DFT results

r²SCAN+rVV10 predicts that CaCuAg (Imma) has a cell volume of 230.8 Å³ and a number of atoms in the cell of 12. HSE gives HgZnSn2P4 (I-42m) a volume of the unit cell (16 atoms) of 382.9 Å³.